First-principles data

Q: What does G₀W₀@r2SCAN (with r2SCAN's spin-orbit coupling added) give for Cs2HfO3 (No. 63)?
A: The theoretical minimum direct band gap (G0W0+SOC) is 6.24 eV and the theoretical difference between the direct and fundamental band gaps (G0W0+SOC) is 0.02 eV.

Task: estimate the G₀W₀@r2SCAN (with r2SCAN's spin-orbit coupling added) result for cubic perovskite CsF3Hg.
Answer: theoretical minimum direct band gap (G0W0+SOC) 5.81 eV and theoretical difference between the direct and fundamental band gaps (G0W0+SOC) 2.48 eV

Q: What does G₀W₀@r2SCAN (with r2SCAN's spin-orbit coupling added) give for Cd5Cl2Te4 (No. 160)?
A: The theoretical minimum direct band gap (G0W0+SOC) is 1.66 eV and the theoretical difference between the direct and fundamental band gaps (G0W0+SOC) is 0.00 eV.

Task: estimate the G₀W₀@r2SCAN (with r2SCAN's spin-orbit coupling added) result for MoO5Ra2 (No. 33).
Answer: theoretical minimum direct band gap (G0W0+SOC) 4.64 eV and theoretical difference between the direct and fundamental band gaps (G0W0+SOC) 0.00 eV

Q: What does G₀W₀@r2SCAN (with r2SCAN's spin-orbit coupling added) give for Cs2F6NaSb (No. 225)?
A: The theoretical minimum direct band gap (G0W0+SOC) is 7.46 eV and the theoretical difference between the direct and fundamental band gaps (G0W0+SOC) is 0.38 eV.

Task: estimate the G₀W₀@r2SCAN (with r2SCAN's spin-orbit coupling added) result for BaI6Tl4 (No. 123).
Answer: theoretical minimum direct band gap (G0W0+SOC) 2.76 eV and theoretical difference between the direct and fundamental band gaps (G0W0+SOC) 0.09 eV

Q: What does G₀W₀@r2SCAN (with r2SCAN's spin-orbit coupling added) give for Br2F2HgRb2 (No. 139)?
A: The theoretical minimum direct band gap (G0W0+SOC) is 5.17 eV and the theoretical difference between the direct and fundamental band gaps (G0W0+SOC) is 0.79 eV.

Q: What does G₀W₀@r2SCAN (with r2SCAN's spin-orbit coupling added) give for In2SiF6 (P-3m1)?
A: The theoretical minimum direct band gap (G0W0+SOC) is 6.61 eV and the theoretical difference between the direct and fundamental band gaps (G0W0+SOC) is 0.13 eV.

Q: What does G₀W₀@r2SCAN (with r2SCAN's spin-orbit coupling added) give for AlBBaO4 (No. 158)?
A: The theoretical minimum direct band gap (G0W0+SOC) is 7.27 eV and the theoretical difference between the direct and fundamental band gaps (G0W0+SOC) is 0.00 eV.

Task: estimate the G₀W₀@r2SCAN (with r2SCAN's spin-orbit coupling added) result for Au2BaO4 (No. 88).
Answer: theoretical minimum direct band gap (G0W0+SOC) 3.11 eV and theoretical difference between the direct and fundamental band gaps (G0W0+SOC) 0.02 eV

Q: What does G₀W₀@r2SCAN (with r2SCAN's spin-orbit coupling added) give for Cd2O6TeZn (No. 14)?
A: The theoretical minimum direct band gap (G0W0+SOC) is 3.09 eV and the theoretical difference between the direct and fundamental band gaps (G0W0+SOC) is 0.00 eV.

Task: estimate the G₀W₀@r2SCAN (with r2SCAN's spin-orbit coupling added) result for In2MgP4Sn (No. 31).
Answer: theoretical minimum direct band gap (G0W0+SOC) 1.98 eV and theoretical difference between the direct and fundamental band gaps (G0W0+SOC) 0.00 eV

Task: estimate the G₀W₀@r2SCAN (with r2SCAN's spin-orbit coupling added) result for Zn4B6O13 (I-43m).
Answer: theoretical minimum direct band gap (G0W0+SOC) 6.78 eV and theoretical difference between the direct and fundamental band gaps (G0W0+SOC) 0.18 eV

Task: estimate the G₀W₀@r2SCAN (with r2SCAN's spin-orbit coupling added) result for HgNa2O2 (No. 139).
Answer: theoretical minimum direct band gap (G0W0+SOC) 3.47 eV and theoretical difference between the direct and fundamental band gaps (G0W0+SOC) 0.14 eV